Within r2SCAN meta-GGA, Ca₂O₈V₃ (C2/m) is found to have a cell volume V of 311.7 Å³, a number of formula units Z of 2 and a volume per atom of 11.99 Å³.
Within PET-OMat-S (machine-learned potential), CrMnTi₂Zr₂ (Cmcm) is found to have a cell volume of 400.8 Å³ and a number of atoms in the cell of 24.
Cd2Mg3ZnSe6 (P1) was studied in DFT (PBEsol), where its unit cell volume (Z = 1) equals 313.1 Å³ and its volume per atom equals 26.09 Å³.
AgCu₂Ga₈ (C2/m) was studied in r2SCAN meta-GGA, where its unit-cell volume equals 383.2 Å³, its number of formula units Z equals 2 and its volume per atom equals 17.42 Å³.
Within MACE-MPA-0 (machine-learned potential), GaInN₃Y (C2/m) is found to have a conventional cell volume (Z = 4) of 305.6 Å³ and a volume per atom of 12.73 Å³.
As₂Mg₄Te (P6̄m2) was studied in PBEsol+SOC, where its volume of the conventional unit cell (Z = 1) equals 205.9 Å³.
CaO₁₂W₆ (R3̄) was studied in r2SCAN meta-GGA, where its volume of the unit cell (hexagonal axes, Z = 3) equals 715.4 Å³ and its volume per atom equals 12.55 Å³.
Mg₃NSc₂ (P3̄m1) was studied in r2SCAN meta-GGA, where its unit cell volume equals 116.6 Å³, its number of atoms in the cell equals 6 and its volume per atom equals 19.44 Å³.
HgZnSeTe (R3m) was studied in DFT (PBE), where its cell volume (hexagonal axes, 12 atoms) equals 364.5 Å³.
Within r²SCAN+rVV10, CdInSbTe (R3m) is found to have a unit cell volume (hexagonal axes) of 416.9 Å³ and a number of formula units Z of 3.
antiperovskite Sc3InN (Pm-3m) was studied in r2SCAN meta-GGA, where its unit cell volume equals 88.40 Å³, its number of formula units Z equals 1 and its volume per atom equals 17.68 Å³.
Within r2SCAN meta-GGA, Nb3WC2N2 (P3m1) is found to have a volume of the conventional unit cell (8 atoms) of 85.73 Å³ and a volume per atom of 10.72 Å³.
Within r2SCAN meta-GGA, Ag3In (I4/mmm) is found to have a volume of the unit cell of 147.0 Å³ and a number of atoms in the cell of 8.
Within PET-OMat-S+D3(BJ) (machine-learned potential), AlAsB₂P₂ (Imm2) is found to have a volume of the conventional unit cell of 176.9 Å³ and a number of atoms in the cell of 12.
Within DFT (PBEsol), ZnMoN2 (P63mc) is found to have a cell volume V of 83.10 Å³, a number of atoms in the cell of 8 and a volume per atom of 10.39 Å³.
Within r2SCAN meta-GGA, HfRuTi2N4 (P4mm) is found to have a cell volume of 81.68 Å³ and a number of atoms in the cell of 8.
Within HSE06 hybrid DFT, Ta5Pt (Cmmm) is found to have a cell volume of 208.5 Å³, a number of formula units Z of 2 and a volume per atom of 17.37 Å³.
Within r2SCAN meta-GGA, zinc blende BeO is found to have a unit cell volume of 54.72 Å³, a number of formula units Z of 4 and a volume per atom of 6.840 Å³.
AgCoTa₂ (Pmm2) was studied in EAM (force field) (remark: doubtful: it relaxed to a cell whose proportions differ from the given one's by over 8%), where its volume of the unit cell (4 atoms) equals 64.42 Å³.
CaSmAlO4 (I4mm) was studied in r²SCAN+rVV10, where its conventional cell volume (14 atoms) equals 159.6 Å³ and its volume per atom equals 11.40 Å³.
AlNi₂O₄ (Fd3̄m) was studied in PBE+U, where its unit cell volume equals 553.8 Å³ and its number of formula units Z equals 8.
Within r2SCAN meta-GGA, TiWAl (P-6m2) is found to have a volume of the conventional unit cell (Z = 1) of 47.36 Å³.
Co₃Cu₄Ti₃ (P3m1) was studied in DFT (PBEsol), where its unit cell volume equals 123.5 Å³, its number of formula units Z equals 1 and its volume per atom equals 12.35 Å³.
Within rVV10, tetradymite-type Bi₂SeTe₂ is found to have a volume of the unit cell (hexagonal axes, 15 atoms) of 516.8 Å³.
Within DFT-LDA, ordered Hf₀.₂₅Zr₀.₇₅Se₂ (C222) is found to have a conventional cell volume (24 atoms) of 590.8 Å³ and a volume per atom of 24.61 Å³.
Within MACE-MPA-0+D3(BJ) (machine-learned potential), HgO₄WZn (Cc) is found to have a volume of the conventional unit cell of 435.7 Å³, a number of formula units Z of 4 and a volume per atom of 15.56 Å³.
W3MoO12 (I4mm) was studied in PET-MAD-S 1.6 (machine-learned potential), where its volume of the conventional unit cell (32 atoms) equals 447.6 Å³ and its volume per atom equals 13.99 Å³.
Within r2SCAN meta-GGA, GaGe₂SnTi₂ (P1) is found to have a unit cell volume of 206.7 Å³, a number of atoms in the cell of 12 and a volume per atom of 17.22 Å³.
LaPd₂ (Fd3̄m) was studied in HSE06 hybrid DFT, where its unit cell volume (Z = 8) equals 481.7 Å³.
Ga4AlP2As3 (R3m) was studied in PET-OMat-S+D3(BJ) (machine-learned potential), where its unit-cell volume (hexagonal axes) equals 653.5 Å³ and its number of atoms in the cell equals 30.
Al₄AsP₂Sb (Pmm2) was studied in GFN1-xTB (tight binding), where its volume of the conventional unit cell equals 177.5 Å³ and its number of formula units Z equals 1.
CaO₄S (Cm) was studied in r2SCAN meta-GGA, where its volume of the conventional unit cell (12 atoms) equals 232.1 Å³.